{"formula": "CsInS2", "sg": "R-3m", "xc": "LDA", "theoretical band gap [eV]": 1.9}
{"formula": "francium bromide (FrBr)", "sg": "No. 225", "xc": "HSE06", "theoretical band gap [eV]": 5.0}
{"formula": "InBSb2", "sg": "P-4m2", "case": "+2% uniaxial strain along [100], other dimensions held", "xc": "r²SCAN", "theoretical band gap [eV]": 0.0}
{"formula": "yttrium pyrogermanate (Y₂Ge₂O₇)", "sg": "No. 2", "xc": "HSE06", "theoretical band gap [eV]": 5.4}
{"formula": "SrCu₂F₆", "sg": "No. 12", "xc": "r²SCAN", "theoretical band gap [eV]": 1.6}
{"formula": "MoNiSi", "sg": "Imma", "case": "on the lattice of MoNiGa", "xc": "r²SCAN", "theoretical band gap [eV]": 0.0}
{"formula": "HfZrTa₂Ge₂", "sg": "No. 107", "xc": "MS0", "theoretical band gap [eV]": 0.0}
{"formula": "PbGe₂Br₆", "sg": "No. 12", "xc": "r²SCAN", "remark": "doubtful: the cells may differ in a second way, such as a distortion that only some of them made, so their differences needn't come from the stated change", "theoretical band gap [eV]": 3.5}
{"formula": "LuCuS₂", "sg": "No. 113", "xc": "r²SCAN", "theoretical band gap [eV]": 1.4}
{"formula": "K₃NbS₄", "sg": "No. 62", "xc": "HSE06", "theoretical band gap [eV]": 3.3}
{"formula": "Ge₂Te₃", "sg": "No. 166", "xc": "HSE06", "theoretical band gap [eV]": 0.0}
{"formula": "BaSr₇In₄O₁₂Cl₄", "sg": "No. 8", "xc": "HSE06", "theoretical band gap [eV]": 3.7}
{"formula": "MgTlSbCl6", "sg": "P312", "xc": "RS-DDH", "theoretical band gap [eV]": 5.0}
{"formula": "Tl₃NdAc₂Te₆", "sg": "No. 12", "xc": "r2SCAN+rVV10", "remark": "4f levels left out", "theoretical band gap [eV]": 1.2}
{"formula": "RbMgInF6", "sg": "Imma", "xc": "HSE06", "theoretical band gap [eV]": 6.9}
{"formula": "Ba₄N₂HBr", "sg": "No. 166", "case": "+1.5% biaxial strain in the (0001) plane", "xc": "r²SCAN", "theoretical band gap [eV]": 1.3}